Calculations on lithium on the zinc site in LiNbO3-type ZnGeO₃ (under the most favorable growth conditions for the defect) with r2SCAN with HSE06 band edges (remark: further charges may be stable) yield a formation energy with Fermi level at valence band top (charge +1) of 2.33 eV, a formation energy with Fermi level at valence band top (charge 0) of 1.97 eV and a formation energy with Fermi level at valence band top (charge -1) of 2.65 eV. Calculations on electrons in Mg₄Te₃Se in P4̄m2 with PBEsol on HSE06 bands+SOC yield a drift mobility at 300 K of 320 cm²/(V s), a weighted mobility at 300 K of 34 cm²/(V s), a diffusion coefficient at 300 K of 8.3 cm²/s, a momentum relaxation time at 300 K of 43 fs, an acoustic branches share of resistance to nearest 5 percent of 5 and a conductivity mass at 300 K of 0.24 m_e. With DFT-r2SCAN, we obtain for Cr₃Na₃GeSe₈ in R3̄m a volume of 22 Å³ per atom. With r2SCAN+U, we obtain for Fe₃B₂O₆ in Pnnm (300 K) a frequency below which heat is carried (50%) of 76 cm-1 and a frequency below which heat is carried (90%) of 214 cm-1.